DFT results

We ran r2SCAN on MgRh2RuO6 (R3) and found that its constant-volume heat capacity (Cv, 50 K) is 16 J/(mol K), its constant-volume heat capacity (Cv, 100 K) is 58 J/(mol K), its constant-volume heat capacity (Cv, 200 K) is 137 J/(mol K), its constant-volume heat capacity (Cv, 298 K) is 183 J/(mol K), its constant-volume heat capacity (Cv, 600 K) is 229 J/(mol K) and its constant-volume heat capacity (Cv, 1000 K) is 242 J/(mol K).
We ran r2SCAN on TaCo2B2 (Cmc21) and found that its energy above hull (E_hull) is 44 meV per atom, its energy of cohesion is 6.42 eV per atom, its total density of states (TDOS) at EF is 0.67 per eV per atom, its bare Sommerfeld coefficient is 7.90 mJ/(mol K²), its ρ_calc is 11.16 g/cc and its formation energy per atom including spin-orbit coupling is -0.460 eV per atom.
We ran r2SCAN, quasi-harmonic to first order, at constant pressure, with the electrons' part, if any on MoBO3 (R-3c) and found that its heat capacity at constant pressure at room temperature (r2SCAN) is 78.0 J/(mol K).
We ran PBEsol+DMFT on TiFeCoGa (F-43m) and found that its Sommerfeld parameter γ is 1.608 mJ/(mol K²).
We ran r2SCAN+rVV10 on tetragonal BaCuTe2Se4 (#121) and found that its energy above hull (E_hull) is 50 meV per atom, its energy of cohesion is 3.41 eV per atom, its total density of states (TDOS) at EF is 0.41 per eV per atom, its bare Sommerfeld coefficient is 7.76 mJ/(mol K²), its ρ_calc is 5.88 g/cc and its formation energy per atom including spin-orbit coupling is -0.644 eV per atom.
When hexagonal Zr4C2TeSe (#187) is calculated with r2SCAN, the energy above hull (E_hull) is 5 meV per atom, the energy of cohesion is 6.56 eV per atom, the total density of states (TDOS) at EF is 0.20 per eV per atom, the bare Sommerfeld coefficient is 3.68 mJ/(mol K²), the ρ_calc is 7.12 g/cc and the formation energy per atom including spin-orbit coupling is -1.214 eV per atom.
We ran r2SCAN on orthorhombic TaRhIrPd (#47) and found that its energy above hull (E_hull) is 68 meV per atom, its energy of cohesion is 6.72 eV per atom, its total density of states (TDOS) at EF is 0.75 per eV per atom, its bare Sommerfeld coefficient is 7.04 mJ/(mol K²), its ρ_calc is 16.34 g/cc and its formation energy per atom including spin-orbit coupling is -0.564 eV per atom.
When La3IrGa3Sn2 (P-62m) is calculated with r2SCAN, the energy above hull (E_hull) is 81 meV per atom, the energy of cohesion is 4.54 eV per atom, the total density of states (TDOS) at EF is 0.38 per eV per atom, the bare Sommerfeld coefficient is 8.01 mJ/(mol K²), the ρ_calc is 7.85 g/cc and the formation energy per atom including spin-orbit coupling is -0.770 eV per atom.
We ran r2SCAN on Sc2HfP2 (P4/mbm) and found that its energy above hull (E_hull) is 79 meV per atom, its energy of cohesion is 5.54 eV per atom, its total density of states (TDOS) at EF is 0.49 per eV per atom, its bare Sommerfeld coefficient is 5.80 mJ/(mol K²), its ρ_calc is 6.14 g/cc and its formation energy per atom including spin-orbit coupling is -1.302 eV per atom.
When pentlandite Co8FeS8 is calculated with r2SCAN, the energy above hull (E_hull) is 76 meV per atom, the energy of cohesion is 4.31 eV per atom, the total density of states (TDOS) at EF is 0.34 per eV per atom, the bare Sommerfeld coefficient is 13.8 mJ/(mol K²) and the ρ_calc is 5.72 g/cc.
We ran r2SCAN on rock-salt BaO (Fm-3m) and found that its directionally averaged linear coefficient of thermal expansion (CTE) at room temperature is 14.42 ×10⁻⁶ K⁻¹, its Grüneisen γ(300 K) is 1.802, its Cp at room temperature is 48.00 J/(mol K) and its entropy at 298.15 K is 71.86 J/(mol K). Experiment gives it a linear thermal expansion coefficient of 17.8 10⁻⁶/K (B1, 293 to 1148 K), a Grüneisen parameter of 1.598 (rock salt, 296 K), a heat capacity of 47.3 J/(mol K) (298.15 K) and a standard entropy of 72.07 J/(mol K) (298 K).
We ran self-consistent phonons (a learned potential corrected by r2SCAN, on DFT's structure as the potential relaxed it when warm) on wurtsalt ZnZrN2 (temperature: 300) and found that its vibrational free energy at room temperature from SCPH with an r2SCAN-corrected potential is 33.7 meV per atom, its lattice vibrational entropy at room temperature (SCPH, ML force field corrected to r2SCAN) is 82.0 J/(mol K), its dynamical stabilization temperature (SCPH, r2SCAN-corrected potential) is 0.0 K and its anharmonicity score at room temperature for classical nuclei from SCPH with an r²SCAN-corrected ML potential is 0.22.